DFT results

intermetallic Y3MgRh4 in R-3m, no. 166 | r2SCAN | maximum phonon energy: 33 meV
ordered Sn0.5Ge0.5O2 in I41md, no. 109, evaluated at temperature T = 600 K | r2SCAN | median mean free path of heat carriers: 19 nm | v_median of heat-carrying phonons: 3.9 km/s | thermal-conductivity-weighted median phonon lifetime: 4.4 ps
intermetallic Sc4RhCu2Ag in R-3m, no. 166 | r2SCAN | ωp: 4.79 eV | root mean square (RMS) electron velocity on the Fermi surface: 4.64 ×10⁵ m/s | product of resistivity and mean free path: 10.5 ×10⁻¹⁶ Ω m² | ħω_p,min: 4.58 eV | ħω_p (max): 4.90 eV | product of resistivity and electron mean free path along the most favourable axis: 10.1 ×10⁻¹⁶ Ω m²
francium sodium manganese arsenide Fr2NaMnAs2 in Ibam, no. 72 | r2SCAN+rVV10 | net magnetization: 0.7 μB/atom
Zn2Sn2As3P in C2, no. 5 | r2SCAN+rVV10 and r2SCAN | elastic tensor component C44: 49.5 GPa | elastic tensor component C55: 33.7 GPa | elastic tensor component C66: 49.6 GPa | elastic tensor component C15: -11.1 GPa | elastic tensor component C25: -0.2 GPa | elastic tensor component C35: 12.5 GPa
Tb2Ti2O5S2 in I4/mmm, no. 139, Zr atom occupying a Tb lattice site (Zr_Tb) | r2SCAN with HSE06 band edges (remark: 4f levels left out) | (+/0) CTL below the CBM: 0.01 eV
SrCaTiO4 in I4mm | HSE06 | calculated VBM–CBM gap: 3.5 eV
K2Se3 in Cmc21 | r2SCAN + spin-orbit coupling (remark: The undoped crystal's own electrons and holes change the coefficient by 10 μV/K or more up to 10¹⁹ per cm³ at 900 K, and the second set's often at heavier doping and lower temperature too. Those values, of which some even have their sign reversed, hang on the gap, and on giving electrons and holes the same relaxation time. r2SCAN usually makes a gap too narrow. HSE06 gives these bands a gap of 1.49 eV) | Seebeck tensor component Saa at 600 K without doping: -714 uV/K | Seebeck tensor component Saa at 900 K without doping: -525 uV/K | intrinsic b-axis thermopower at 600 K: 150 uV/K | intrinsic b-axis thermopower at 900 K: 138 uV/K | Seebeck coefficient along c at zero doping and T = 600 K: -443 uV/K | Seebeck coefficient along c at zero doping and T = 900 K: -372 uV/K
intermetallic Y3Co3Sn in Cmcm, no. 63 | PBEsol+DMFT | largest long-lived d-shell local moment in the paramagnetic state: 0.322 μB | max. d-shell μ_inst: 1.472 μB | m*/m_band: 1.412
intermetallic ScPdAuSn in F-43m, no. 216 | r2SCAN | 5s orbital population per Sn atom (occupied states): 1.4 | DOS-weighted average of E − EF over occupied Sn 5s states: -8.19 eV | 5p orbital population per Sn atom (occupied states): 3.1 | DOS-weighted average of E − EF over occupied Sn 5p states: -3.69 eV
Cd3Al2Ge3O12 garnet, gap: HSE06, wavelength: 589, thickness: 500 | an independent-particle absorption spectrum (r2SCAN, shifted to HSE06's gap) | calculated blueshift of the optical absorption onset from the electronic band gap: 0.66 eV | refractive index n (λ = 589 nm): 1.89 | Δn(589 nm): 0.000 [expt.: refractive index 1.908 (at 589 nm)]
cesium lanthanum cerium sulfide Cs2LaCeS4 in P-3m1, no. 164 | r2SCAN+rVV10 | average volume per atom: 32 Å^3/atom